DFT results

Crystal; Space group; Method; Electronic permittivity by r2SCAN
LiAgGa2Te4; I-4; r²SCAN; 8.02
HfSe2S; P21/m; r²SCAN; 9.24